Compound	Space group	Functional	ΔE from this crystal to the lowest-energy alternative found by structure search (both optimized with a machine-learned interatomic potential) [meV atom⁻¹]
Pt3Li5B	P-62m	a learned potential	15